Q: What does r²SCAN give for monoclinic Ni₂(BO₃)(CO₃) (#13)?
A: The unit cell volume (20 atoms) is 171.0 Å³.